Formula; Symmetry; Case; Theory; Remark; Result; lab value
Ni3SnSe2S2; C2, No. 5; -; r²SCAN; -; calculated band gap 0.00 eV; -
BaLa2Sc2O7; P4_2/mnm, No. 136; -; HSE06; -; "calculated least direct gap 5.37 eV; calculated band gap with spin-orbit coupling 5.31 eV"; -
Ti6FeCo; Amm2, No. 38; -; r²SCAN; -; density 5.37 g/cm³; -
UPdSn; P6/mmm; -; r²SCAN; -; "density of states within about 0.2 eV of the Fermi level 0.943 states/eV per atom; shear modulus (Hill average) 52.51 GPa; Young's modulus (Hill average) 137.2 GPa; energy relative to the P63/mmc structure 277.9 meV/atom; Poisson's ratio (Hill average) 0.307; longitudinal speed of sound in a polycrystal 3.885 km/s"; -
FeGe2; I4/mcm; -; PET-OMat-S (machine-learned potential); without LO-TO splitting; highest zone-center phonon frequency 287 cm⁻¹; -
tetragonal AIS; -; Y incorporated on the Ag sublattice (Y_Ag), 1 in 8; r2SCAN+D3(BJ); -; "calculated widest gap near the Fermi level 0.811 eV; calculated gap between filled and empty levels 0.000 eV"; undoped AgInS2 (tetragonal chalcopyrite, I-42d): band gap 1.87 eV
Ag3RuCl7; Cm, No. 8; -; HSE06; -; calculated least direct gap 1.09 eV; -
Na2CaHfS4; P2/m, No. 10; -; r²SCAN; -; "field gradient Vzz (Ca) 1.25 ×10²¹ V/m²; field gradient's asymmetry (Ca) 0.70; quadrupole coupling size (Ca) 1.24 MHz; highest NQR line (Ca) 0.251 MHz; field gradient Vzz (Hf) -18.0 ×10²¹ V/m²; field gradient's asymmetry (Hf) 0.27"; -
rock-salt calcium sulphide; -; -; r²SCAN; -; "mean Bader charge (Ca) 1.52 e; mean Bader charge (S) -1.52 e"; -
Ge3Ir2Te3; R-3; -; r2SCAN shifted to the HSE06 gap; -; "calculated onset above band gap 0.09 eV; onset of direct absorption at 10 per μm 2.28 eV; direct absorption at 589 nm 4.9 per μm; efficiency of an ideal solar cell 0.5 μm thick by direct absorption 29.5 %"; -
Cs4KCuO2Te; P4/mmm, No. 123; -; HSE06; doubtful; hole mass (harmonic mean over directions) 1.949 m_e; -
RuPd2Pt9; P4/mmm, No. 123; -; r²SCAN; -; "quadrupole coupling size (Pd) 10.6 MHz; highest NQR line (Pd) 3.16 MHz"; -
MgAg4Al; Amm2, No. 38; -; r²SCAN; -; "resistivity rise at 300 K 0.35 % per K; resistivity at 77 K 1.1 μΩ cm; resistivity of 8nm wire along best of three axes at 300 K 14 μΩ cm; current weighted mean free path at 300 K 17 nm; Drude lifetime at 300 K 13 fs; electronic thermal conductivity by Wiedemann Franz at 300 K 120 W/(m K)"; -
cubic trihafnium tetranitride; I-43d, No. 220; +1.2% uniaxial strain along [111]; PBEsol; -; mean electron effective mass 0.36 electron masses; -
pyrope garnet Mg3Al2Si3O12; -; Ti incorporated on the Al sublattice (Ti_Al), in the growth that favours it most; r2SCAN with HSE06 band edges; -; "formation energy with Fermi level at valence band top (charge +1) -3.33 eV; formation energy with Fermi level at valence band top (charge -1) 7.48 eV"; -
NbCrPt6; P4/mmm, No. 123; -; r²SCAN; -; formation energy -0.54 eV per atom; -
SrCaSn2As2; P4mm, No. 99; -; r2SCAN+rVV10; -; "shear modulus 26.5 GPa; Young's modulus 66.7 GPa; Poisson ratio 0.26; density 5.04 g/cm³; hydrostatic bulk modulus 46.1 GPa; universal anisotropy index 1.6"; -
Rb2NaMoCl6; Fm-3m, No. 225; -; r2SCAN+U+rVV10; -; "nearest neighbours (Mo–Cl) 2.46 Å; nearest neighbours (Na–Cl) 2.66 Å; nearest neighbours (Rb–Cl) 3.62 Å"; -
ZrTiSe2H2Br2; R3m, No. 160; -0.75% biaxial strain in the (0001) plane; rev-vdW-DF2; -; "energy relative to the unstrained cell 1.291 meV/atom; mean in-plane stress, positive in tension -1.472 GPa"; -
Sc6Al2CO; Fm-3m, No. 225; -; r²SCAN; metallic, and in good metals electrons carry most of the heat; "electronic thermal conductivity by Wiedemann Franz at 300 K 29 W/(m K); bulk over shear modulus 1.24; longitudinal sound speed 8.13 km/s; transverse sound speed 5.06 km/s; mean sound speed 5.58 km/s; Debye temperature 641 K; minimum lattice thermal conductivity 1.5 W/(m K)"; -
Al3PAsSb; Cm; at 1.5 GPa; PBEsol; -; "lowest optical phonon at the zone centre (negative if imaginary) 69.86 cm⁻¹; mean lattice thermal conductivity at 300 K 27.43 W/(m K); mean lattice thermal conductivity at 300 K with a single isotope of each element 27.80 W/(m K)"; -
Ba2HoSbO6; Fm-3m, No. 225; -4.5% biaxial strain in the (001) plane; PBEsol; "not the ground state; doubtful: the cells may be in different spin or electronic states, so their differences needn't come from the stated change"; energy relative to the unstrained cell 83.38 meV/atom; -
Cu3InSnSe2; R-3m, No. 166; -; PET-OMat-S (machine-learned potential); -; "shear modulus (Hill average) 16.88 GPa; Young's modulus (Hill average) 45.11 GPa; elastic constant C11 65.57 GPa; elastic constant C12 33.71 GPa; elastic constant C13 32.36 GPa; elastic constant C33 87.83 GPa"; -
RbKLiAlF6; R-3m, No. 166; -; r²SCAN; -; "energy above hull 4 meV/atom; cohesive energy 4.68 eV/atom; density 3.49 g/cm³"; -
SrCd; Pm-3m; -; r²SCAN; -; "absorption of a small sphere in water (400 to 700 nm) 39 μm²/μm³; absorption of a small sphere in water (700 to 1350 nm) 9.3 μm²/μm³"; -
Y2Ir4CuSi3; P-4m2; -; r²SCAN; -; "states at Fermi level with spin-orbit coupling 0.54 per eV per atom; cohesive energy with spin-orbit coupling 6.14 eV/atom"; -
LiBa2CuP2; P-6m2, No. 187; (11-20) surface plane, 6.4 Å film; r2SCAN+D3(BJ); -; surface electron affinity 2.31 eV; -
titanium mononitride; P6_3/mmc, No. 194; -; r²SCAN; -; resistivity times mean free path along worst axis 9.64 ×10⁻¹⁶ Ω m²; -
CdZnGe2As4; I-4, No. 82; -; r²SCAN; -; "electrons per atom (filled shells, Ge 4p) 2.4; electrons per atom (filled shells, As 4s) 1.7; band centre from the valence band top (filled shells, As 4s) -10.96 eV; electrons per atom (filled shells, As 4p) 3.9; band centre from the valence band top (filled shells, As 4p) -2.90 eV"; -
fergusonite lutetium orthoniobate; C2/c, No. 15; -; r²SCAN; -; volume 11.9 Å³ per atom; -
CdS; P63mc; -; GW (G0W0@r2SCAN); -; "calculated least direct gap 2.43 eV; quasiparticle weight at valence top 0.77; quasiparticle weight at conduction bottom 0.81; calculated band gap with spin-orbit coupling 2.42 eV; calculated least direct gap with spin-orbit coupling 2.42 eV"; CdS (sphalerite, F-43m): band gap 2.4 eV, band gap 2.42 eV (298 K)
Nb3Rh2As2; Pnma, No. 62; -; r2SCAN+rVV10; -; net magnetic moment 0.00 μB per atom; -